Calculated properties

Within r2SCAN+rVV10, non-crystalline Ta26.3Sc3.2O70.5 (remark: a learned potential made the glass) is found to have a Born effective charge averaged over O atoms of -2.44 e, a Born effective charge averaged over Sc atoms of 3.98 e and a Born effective charge averaged over Ta atoms of 6.07 e.